## hexagonal Zr2SnN [P63/mmc, #194]
DFT-r2SCAN results
volume: 17.3 Å³ per atom

## orthorhombic YbAuSi [Imm2, #44]
DFT-r2SCAN results
reflectance (450 nm): 42 %
reflectance (550 nm): 43 %
reflectance (633 nm): 46 %
reflectance (650 nm): 46 %

## orthorhombic Pt2NiCu5 [Pbam, #55], neutral Cu-site vacancy (site 2 of 3), 32-atom supercell, referenced to the pure elements
DFT-r2SCAN results
formation energy: 1.32 eV

## hexagonal TiNi6Zn [P-6m2, #187]
OFR2 results
net magnetic moment: 0.08 μB per atom

## tetragonal Fr2HgCl2F2 [I4/mmm, #139]
DFT-HSE06 results
theoretical band gap: 3.65 eV

## tetragonal Fe5Ni [P4/mmm, #123]
DFT-r2SCAN results
remark: not the ground state; without LO-TO splitting
highest zone-center phonon frequency: 292 cm⁻¹

## Mg9Si5 [P63/m], electrons
r²SCAN with spin–orbit coupling results
remark: The undoped crystal's own electrons and holes change the coefficient by 10 μV/K or more up to 10¹⁹ per cm³ at 300 K, up to 10²⁰ at 600 K and up to 10²⁰ at 900 K, and the second set's often at heavier doping and lower temperature too. Those values hang on the gap, and on giving electrons and holes the same relaxation time. r2SCAN usually makes a gap too narrow. HSE06 gives these bands a gap of 0.17 eV
Seebeck coefficient at 300 K (doping 1e+18 per cm³): -84 μV/K
Seebeck coefficient at 300 K (doping 1e+19 per cm³): -205 μV/K
Seebeck coefficient at 300 K (doping 1e+20 per cm³): -110 μV/K
Seebeck coefficient at 300 K (doping 1e+21 per cm³): -27 μV/K

## tetragonal Sc2Ru4GaTl [P4/mmm, #123]
DFT-PBEsol results
density of states within about 0.2 eV of the Fermi level: 1.211 states/eV per atom

## P-3m1 TiSe2(0001) on F-43m CdTe(110)
r²SCAN+rVV10 results
shortest distance across: 3.42 Å
interface dipole: 0.26 eV

## monoclinic CaPu(PO4)2 [C2/m, #12]
r²SCAN+U results
net magnetic moment: 0.33 μB per atom

## MnZn [P4/mmm], spins 120° spiral
DFT-PBEsol results
density of states within about 0.4 eV of the Fermi level: 0.944 states/eV per atom
largest spin moment on one atom: 2.815 μB
energy relative to the parallel start: 109.1 meV per Mn atom
experiment: Mn0.50Zn0.50 (alloy, β1, CsCl type, Pm-3m): ordered moment = 3.4 μB (for Mn, canted, total Mn moment, neutron diffraction)

## triclinic CsNa2TiBr6 [P1, #1]
DFT-HSE06 results
sizes of the largest moments within atomic spheres (Ti): 0.88 μB

## monoclinic BaGeTe3 [C2/m, #12]
r²SCAN+rVV10 results
electrons per atom (filled shells, Ba 5p): 6.0
band centre from the valence band top (filled shells, Ba 5p): -13.44 eV
electrons per atom (filled shells, Ge 4s): 1.4
band centre from the valence band top (filled shells, Ge 4s): -9.31 eV
electrons per atom (filled shells, Ge 4p): 2.5
electrons per atom (filled shells, Te 5s): 1.8

## monoclinic Sr3Ca2Si2N6 [C2/c, #15], holes in the valence band
HSE06 with spin–orbit coupling results
Seebeck coefficient at 900 K (doping 1e+18 per cm³): 712 μV/K
Seebeck coefficient at 900 K (doping 1e+19 per cm³): 514 μV/K
Seebeck coefficient at 900 K (doping 1e+20 per cm³): 318 μV/K
Seebeck coefficient at 900 K (doping 1e+21 per cm³): 138 μV/K

## hexagonal BaZn3ScGaO7 [P63mc, #186]
DFT-r2SCAN results
remark: signs depend on the cell's orientation
second-harmonic coefficient (d33): -2.63 pm/V
second-harmonic coefficient (d31): 1.42 pm/V

## pyrite FeS2 [Pa-3, #205], at 5 GPa
DFT-r2SCAN results
lattice constant a: 5.349 Å
density: 5.205 g/cm³
mean distance to the nearest neighbour: 2.172 Å
shortest distance from S to its first shell of neighbours: 2.141 Å
longest distance from S to its first shell of neighbours: 2.235 Å
change in volume: -2.941 %
experiment: FeS2 (pyrite, Pa-3) at ambient pressure: a = 5.417 Å, density = 5 g/cm³